| formula | symmetry | system | method | net spin moment [μB/atom] |
|---|---|---|---|---|
| Ni<sub>3</sub>Pt<sub>4</sub>Cu | P4/mmm | uniaxially strained by +1% along [001] | r2SCAN | 0.5 |
| K<sub>3</sub>AgMn<sub>2</sub>Cl<sub>8</sub> | P-3m1 | - | r2SCAN+U+rVV10 | 0.0 |